Calculated properties

[HSE06 + spin-orbit coupling] ScSnSe₃ (Cmc2₁): undoped Seebeck coefficient (c, 300 K) = 2 μV/K, undoped Seebeck coefficient (c, 600 K) = 3 μV/K, undoped Seebeck coefficient (c, 900 K) = 3 μV/K
[r²SCAN + spin-orbit coupling] HgAs2 (P-3m1) (remark: The undoped crystal's own electrons and holes change the coefficient by 10 μV/K or more up to 10¹⁸ per cm³ at 300 K, up to 10¹⁹ at 600 K and up to 10²⁰ at 900 K, and the second set's often at heavier doping and lower temperature too. Those values, of which some even have their sign reversed, hang on the gap, and on giving electrons and holes the same relaxation time. r2SCAN usually makes a gap too narrow. HSE06 gives these bands a gap of 0.26 eV): undoped Seebeck coefficient (300 K) = -54 μV/K, undoped Seebeck coefficient (600 K) = -68 μV/K, undoped Seebeck coefficient (900 K) = -78 μV/K
[r²SCAN + spin-orbit coupling] CaZnPb (P63mc) (remark: The undoped crystal's own electrons and holes change the coefficient by 10 μV/K or more up to 10²⁰ per cm³ at 300 K, up to 10²⁰ at 600 K and up to 10²¹ at 900 K, and the second set's often at heavier doping and lower temperature too. Those values, of which some even have their sign reversed, hang on the overlap, and on giving electrons and holes the same relaxation time. r2SCAN can close a real gap. HSE06 gives these bands no gap): undoped Seebeck coefficient (a, 300 K) = -36 μV/K, undoped Seebeck coefficient (a, 600 K) = -64 μV/K, undoped Seebeck coefficient (a, 900 K) = -79 μV/K, undoped Seebeck coefficient (c, 300 K) = -1 μV/K, undoped Seebeck coefficient (c, 600 K) = -5 μV/K, undoped Seebeck coefficient (c, 900 K) = -6 μV/K
[r²SCAN + spin-orbit coupling] CaMgIn4S8 (R3m) (remark: The undoped crystal's own electrons and holes change the coefficient by 10 μV/K or more up to 10¹⁸ per cm³ at 900 K, and the second set's often at heavier doping and lower temperature too. Those values hang on the gap, and on giving electrons and holes the same relaxation time. r2SCAN usually makes a gap too narrow. HSE06 gives these bands a gap of 1.52 eV): undoped Seebeck coefficient (a, 600 K) = -829 μV/K, undoped Seebeck coefficient (a, 900 K) = -548 μV/K, undoped Seebeck coefficient (c, 600 K) = -828 μV/K, undoped Seebeck coefficient (c, 900 K) = -544 μV/K